Calculated properties

We ran r²SCAN on InIr2Sc (Fm-3m) and found that its total spin moment is 0.00 μB/formula unit. We ran r²SCAN on Ru3OsGa4Al4 (C2) and found that its total spin moment is 0.00 μB/formula unit. When Cu3Hf2Pd (P4mm) is calculated with r²SCAN, the total spin moment is 0.20 μB/formula unit. When CsOS2V (C2/m) is calculated with PBE, the total spin moment is 0.00 μB/formula unit.